Calculated properties

[PBEsol+DMFT] ordered HfIrCoIn0.5Ga0.5 [No. 115], -2% biaxial strain in the (001) plane: Sommerfeld constant = 12.940 mJ/(mol K²)
[PBEsol+DMFT] Ti2Ag2CoCuAl2 [No. 115], on the lattice of Ti2Rh2CoCuAl2: Sommerfeld constant = 14.752 mJ/(mol K²)
[PBEsol+DMFT] MnCo5 [No. 189]: Sommerfeld constant = 48.840 mJ/(mol K²)
[PBEsol+DMFT] Zr2PdAl [No. 123]: Sommerfeld constant = 6.420 mJ/(mol K²)